Computed values

formula & symmetry & method & result \\
\hline
willemite-type zinc germanate & - & rigid-ion Morse (force field) & volume of the conventional unit cell (hexagonal axes, Z = 18) 1665 Å³; volume per atom 13.22 Å³ \\
Nb1 Ni5 & F$\bar{4}$3m & TM & volume of the conventional unit cell (24 atoms) 276.4 Å³; volume per atom 11.52 Å³ \\
Ta3VPd4 & I4mm & r2SCAN meta-GGA & volume of the conventional unit cell 254.0 Å³; number of atoms in the cell 16; volume per atom 15.88 Å³ \\
ordered HfTa$_{0.5}$Nb$_{0.5}$Re & C2/m & SevenNet-0 (machine-learned potential) & volume of the conventional unit cell (12 atoms) 224.8 Å³; volume per atom 18.73 Å³ \\
HfSiO$_{4}$ (hafnium silicate) & Cmmm & SevenNet-l3i5 (machine-learned potential) & volume of the conventional unit cell 124.1 Å³; number of formula units Z 2 \\
As1 Ga2 In2 P3 & R3m & SOGGA & volume of the conventional unit cell (hexagonal axes) 558.5 Å³; number of formula units Z 3 \\
ordered Si$_{0.5}$Ge$_{0.5}$O$_{2}$ & C2/c & GGA-PBEsol & volume of the conventional unit cell 599.0 Å³; number of atoms in the cell 48 \\
Li2YLuS4 & I-4m2 & GGA-PBEsol & volume of the conventional unit cell (16 atoms) 309.1 Å³ \\
MnIn14TcO24 & P-1 & r2SCAN meta-GGA & volume of the conventional unit cell 517.6 Å³; number of formula units Z 1 \\
Ge4 Ni1 Pd5 Pt2 Si4 & I4mm & GGA-PBEsol & volume of the conventional unit cell (32 atoms) 463.0 Å³ \\
rhombohedral lanthanum gallate & R$\bar{3}$c & HSE06 hybrid DFT & volume of the conventional unit cell (hexagonal axes) 352.3 Å³; number of formula units Z 6 \\
Mo1 O6 Sc2 & R3 & r²SCAN+rVV10 & volume of the conventional unit cell (hexagonal axes, Z = 3) 337.5 Å³ \\
Sc3GaSi2 & Immm & r²SCAN+D3(BJ)-ATM & volume of the conventional unit cell (12 atoms) 220.3 Å³ \\
B2 P3 Sc1 & Cmcm & GGA-PBEsol & volume of the conventional unit cell 330.2 Å³; number of formula units Z 4 \\
SrLaScSnO6 & R3 & HSE06 hybrid DFT & volume of the conventional unit cell (hexagonal axes) 399.9 Å³; number of atoms in the cell 30 \\
ReAl12 & Im-3 & r2SCAN meta-GGA & volume of the conventional unit cell (Z = 2) 418.9 Å³ \\